{"formula": "intermetallic Y2Au", "sg": "Pnma", "xc": "PBEsol with spin–orbit coupling", "SC gap [meV]": 0.066, "London penetration length [nm]": 110, "superconducting coherence length [nm]": 490, "electronic specific heat coefficient γ including electron-phonon enhancement [mJ/(K² mol of formula units)]": 9.6, "N_↑(EF) + N_↓(EF) [per eV per atom]": 0.94, "plasma frequency ωp [eV]": 2.2}
{"formula": "V6SnSb (vanadium tin antimonide)", "sg": "Pm-3", "xc": "r2SCAN", "SC gap [meV]": 2.1, "relative spread of the superconducting gap [%]": 55, "London penetration length [nm]": 94, "superconducting coherence length [nm]": 12, "electronic specific heat coefficient γ including electron-phonon enhancement [mJ/(K² mol of formula units)]": 35, "N_↑(EF) + N_↓(EF) [per eV per atom]": 0.92}
{"formula": "LaPdSb2 (lanthanum palladium antimonide)", "sg": "P4/nmm", "xc": "r2SCAN", "SC gap [meV]": 1.3, "relative spread of the superconducting gap [%]": 55, "London penetration length [nm]": 85, "superconducting coherence length [nm]": 28, "electronic specific heat coefficient γ including electron-phonon enhancement [mJ/(K² mol of formula units)]": 18, "N_↑(EF) + N_↓(EF) [per eV per atom]": 0.74}
{"formula": "Y2CoGa8", "sg": "P4/mmm", "xc": "r2SCAN", "SC gap [meV]": 0.084, "London penetration length [nm]": 47, "superconducting coherence length [nm]": 1300, "electronic specific heat coefficient γ including electron-phonon enhancement [mJ/(K² mol of formula units)]": 13, "N_↑(EF) + N_↓(EF) [per eV per atom]": 0.33, "plasma frequency ωp [eV]": 5.1}
{"formula": "tantalum monoxide", "sg": "Pm-3m", "xc": "PBEsol with spin–orbit coupling", "SC gap [meV]": 0.20, "relative spread of the superconducting gap [%]": 56, "London penetration length [nm]": 45, "superconducting coherence length [nm]": 450, "electronic specific heat coefficient γ including electron-phonon enhancement [mJ/(K² mol of formula units)]": 2.2, "N_↑(EF) + N_↓(EF) [per eV per atom]": 0.31}
{"formula": "SrPtSi3 (strontium platinum silicide)", "sg": "I4mm", "xc": "r2SCAN", "SC gap [meV]": 0.25, "relative spread of the superconducting gap [%]": 46, "London penetration length [nm]": 50, "superconducting coherence length [nm]": 410, "electronic specific heat coefficient γ including electron-phonon enhancement [mJ/(K² mol of formula units)]": 5.3, "N_↑(EF) + N_↓(EF) [per eV per atom]": 0.30}
{"formula": "intermetallic La2Pd2Ag", "sg": "P4/mbm", "xc": "r2SCAN", "SC gap [meV]": 0.21, "relative spread of the superconducting gap [%]": 100, "London penetration length [nm]": 72, "superconducting coherence length [nm]": 240, "electronic specific heat coefficient γ including electron-phonon enhancement [mJ/(K² mol of formula units)]": 14, "N_↑(EF) + N_↓(EF) [per eV per atom]": 0.77}
{"formula": "intermetallic WRu3", "sg": "P-6m2", "xc": "r2SCAN", "SC gap [meV]": 1.3, "relative spread of the superconducting gap [%]": 29, "London penetration length [nm]": 38, "superconducting coherence length [nm]": 47, "electronic specific heat coefficient γ including electron-phonon enhancement [mJ/(K² mol of formula units)]": 17, "N_↑(EF) + N_↓(EF) [per eV per atom]": 1.01}
{"formula": "Y5RuCu4", "sg": "P4/mmm", "xc": "r2SCAN", "SC gap [meV]": 0.036, "London penetration length [nm]": 54, "superconducting coherence length [nm]": 2000, "electronic specific heat coefficient γ including electron-phonon enhancement [mJ/(K² mol of formula units)]": 20, "N_↑(EF) + N_↓(EF) [per eV per atom]": 0.61, "plasma frequency ωp [eV]": 4.3}